CaNiIr₄ [P6̄m2]; r2SCAN; density: 14.51 g/cm³; energy above competing phases: 113 meV/atom; cohesive energy: 6.03 eV/atom; states at Fermi level: 1.08 per eV per atom
Zr(HPO₃)₂ [P3̄m1]; r²SCAN+D4; density: 3.02 g/cm³; energy above competing phases: -28 meV/atom
VB [Pnma]; PBE; density: 5.63 g/cm³; energy above competing phases: 8 meV/atom; cohesive energy: 6.67 eV/atom; states at Fermi level: 0.26 per eV per atom [observed: VB (orthorhombic, Cmcm): density 5.6 g/cm³ (theoretical density)]
FeMo3S4 [P-1]; r2SCAN; density: 5.76 g/cm³; energy above competing phases: 23 meV/atom; cohesive energy: 4.88 eV/atom
TiFe6Co3 [P4/mmm]; PBE; density: 7.82 g/cm³; energy above competing phases: 30 meV/atom; cohesive energy: 5.09 eV/atom; states at Fermi level: 0.54 per eV per atom
YIn₂ [Cmmm]; r2SCAN; density: 6.95 g/cm³; energy above competing phases: 17 meV/atom; cohesive energy: 3.55 eV/atom; states at Fermi level: 0.44 per eV per atom
Rb₂LiYBr₆ elpasolite [Fm3̄m]; r²SCAN+rVV10; density: 3.87 g/cm³; energy above competing phases: 11 meV/atom; cohesive energy: 3.69 eV/atom [observed: Rb2LiYBr6 (phase not stated): density 3.8 g/cm³ (Ce-doped)]
ThIr₂ [Fd3̄m]; PBE; density: 17.87 g/cm³; energy above competing phases: -28 meV/atom; cohesive energy: 7.79 eV/atom; states at Fermi level: 1.12 per eV per atom
Ba₄GaTe₅ [C2/m]; r2SCAN; density: 4.89 g/cm³; energy above competing phases: 45 meV/atom; cohesive energy: 3.97 eV/atom
SiH₃I [P2₁/c]; r²SCAN+rVV10; density: 2.77 g/cm³; energy above competing phases: -17 meV/atom; cohesive energy: 2.78 eV/atom
La₂MgMnO₆ [R3̄]; r²SCAN+U; density: 6.45 g/cm³; energy above competing phases: -79 meV/atom
YbPtSn [P6̄2m]; r2SCAN; density: 12.52 g/cm³; energy above competing phases: 15 meV/atom; cohesive energy: 4.71 eV/atom; states at Fermi level: 1.10 per eV per atom
PbBr₂ [P4/nmm]; r²SCAN+rVV10; density: 6.70 g/cm³; cohesive energy: 2.99 eV/atom [observed: PbBr2 (Pnma): density 6.66 g/cm³ (298 K), cohesive energy 2.4 eV per atom]
BaSr₂TiS₅ [I4/mcm]; r²SCAN+rVV10; density: 3.83 g/cm³; energy above competing phases: 20 meV/atom; cohesive energy: 5.12 eV/atom
FeMoCl6 [P2]; r²SCAN+U+rVV10; density: 3.40 g/cm³
Nb2CoRhB2 [Pmc21]; r2SCAN; density: 8.79 g/cm³; cohesive energy: 6.45 eV/atom; states at Fermi level: 0.64 per eV per atom
ZnBe₂MoN₄ [Pc]; r²SCAN+rVV10; density: 5.01 g/cm³; cohesive energy: 5.08 eV/atom
MgZr2Te [Fm-3m]; r²SCAN+rVV10; density: 6.34 g/cm³; energy above competing phases: 482 meV/atom; cohesive energy: 4.17 eV/atom; states at Fermi level: 1.00 per eV per atom
CoFe₃Al₂O₈ [C222₁]; r²SCAN+U; density: 4.74 g/cm³; energy above competing phases: 17 meV/atom
RbZn4SbP2 [R-3m]; r2SCAN; density: 4.84 g/cm³; energy above competing phases: 45 meV/atom; cohesive energy: 2.31 eV/atom; states at Fermi level: 0.08 per eV per atom
Cs3AgNiO3 [I4mm]; r2SCAN; density: 4.82 g/cm³; cohesive energy: 3.33 eV/atom
LuMg2TaN4 [C2/c]; r2SCAN; density: 8.55 g/cm³; energy above competing phases: 28 meV/atom; cohesive energy: 5.84 eV/atom
MgIrSb [F4̄3m]; r2SCAN; density: 9.35 g/cm³; energy above competing phases: -13 meV/atom; cohesive energy: 4.24 eV/atom; states at Fermi level: 0.57 per eV per atom
KGaSnO₄ [Pmc2₁]; r2SCAN; density: 5.75 g/cm³; energy above competing phases: 74 meV/atom; cohesive energy: 4.51 eV/atom